Calculated properties

crystal & space group & system & theory & remark & calculated band gap [eV] \\
\hline
C4H8O2 & P-1 & - & hybrid DFT (HSE06) & - & 7.0 \\
rhombohedral aluminium monoselenide (AlSe) & R-3m, no. 166 & - & HSE12s & - & 1.8 \\
triclinic Fe$_{23}$O$_{25}$ & P-1, no. 2 & - & hybrid DFT (HSE06) & - & 1.5 \\
monoclinic Ag$_2$Ta$_2$Se$_5$ & P2$_1$/m, no. 11 & - & r2SCAN+rVV10 & - & 0.0 \\
monoclinic C$_9$H$_{14}$Cl$_6$N$_2$O$_4$ & P2$_1$, no. 4 & - & hybrid DFT (HSE06) & - & 5.7 \\
orthorhombic K$_2$CuGeBr$_5$ & Cmc2$_1$, no. 36 & - & hybrid DFT (HSE06) & - & 2.5 \\
otavite (cadmium(II) carbonate) & - & - & vdW-DF2 & - & 2.4 \\
triclinic Eu$_2$Cu(SO$_4$)$_2$(TeO$_3$)$_2$ & P-1, no. 2 & - & DFT (r2SCAN) & - & 0.0 \\
Hf3ZrO8 & Cc & - & DFT-PBEsol & - & 3.1 \\
monoclinic ZnV$_3$O(PO$_4$)$_3$ & P2$_1$/m, no. 11 & - & hybrid DFT (HSE06) & - & 2.6 \\
tetragonal Ga$_4$NPAs$_2$ & P-42m, no. 111 & - & HSE12s & doubtful & 0.4 \\
trigonal Cd$_4$HgZnS$_6$ & P3m1, no. 156 & at the lattice parameters of Cd$_4$HgZnSe$_6$ & hybrid DFT (HSE06) & - & 1.5 \\